{"formula": "rhombohedral Mn1 O3 Ru1", "sg": "#161", "xc": "CHGNet 0.3.0 (machine-learned potential)", "volume of the unit cell (hexagonal axes) [Å³]": 331.3, "number of atoms in the cell": 30}
{"formula": "Ca4YPt5", "sg": "P4/mmm", "xc": "r²SCAN", "volume of the unit cell [Å³]": 209.7, "number of formula units Z": 1}
{"formula": "cubic Ga2 Mg3 Ni6", "sg": "#229", "xc": "r²SCAN", "volume of the unit cell (Z = 4) [Å³]": 608.5}
{"formula": "trigonal Bi3 O18 Si6 Tl1", "sg": "#143", "xc": "r²SCANh", "volume of the unit cell [Å³]": 378.8, "number of atoms in the cell": 28}
{"formula": "hexagonal As1 H1 In1 Rb1", "sg": "#186", "xc": "GGA-PBEsol", "volume of the unit cell (Z = 2) [Å³]": 205.1}
{"formula": "tetragonal Cr3 Fe1 Li4 O8", "sg": "#115", "xc": "PBE+U", "volume of the unit cell [Å³]": 143.4, "number of formula units Z": 1}
{"formula": "hexagonal Ni3 Pt3 Sc1 V1", "sg": "#194", "xc": "r²SCAN", "volume of the unit cell [Å³]": 217.6, "number of atoms in the cell": 16}
{"formula": "GaAlN2", "sg": "R3m", "xc": "PET-MAD-S 1.6 (machine-learned potential)", "volume of the unit cell (hexagonal axes) [Å³]": 130.9, "number of atoms in the cell": 12}